compound  space group  system  functional  defect formation energy (no ionic relaxation) [eV]  change in total magnetic moment [μ_B]
B1 Co2 Fe1  Pnma  neutral vacancy on the B sublattice, B-rich  r2SCAN  1.21  1.4